CeY$_2$H$_6$ (Immm, #71) by DFT-HSE06 => computed band-gap energy 0.0 eV
Y3Co2Ga (P4/mmm) by DFT-r2SCAN => computed band-gap energy 0.0 eV
C$_{35}$H$_{24}$N$_2$O$_{14}$Rh$_2$ (P$\bar{1}$, #2) by r²SCAN+rVV10 => computed band-gap energy 1.6 eV
Sr$_2$SBr$_2$ (P$\bar{3}$m1, #164) by DFT-HSE06 => computed band-gap energy 4.5 eV